DFT results

At the PBEsol level, Ni4Cr [I4/m] shows a unit cell volume (Z = 2) of 104.1 Å³ and a volume per atom of 10.41 Å³.
At the r2SCAN+rVV10 level, Ge3Te4 [R-3m] shows a conventional cell volume (hexagonal axes, 21 atoms) of 576.3 Å³.
According to HSE06, La2LuCl9 [Cmcm] has a unit-cell volume (48 atoms) of 1379 Å³.
According to r2SCAN+D3(BJ), Pd2Cs4Te3Se [Pm] has a volume of the unit cell of 360.6 Å³ and a number of formula units Z of 1.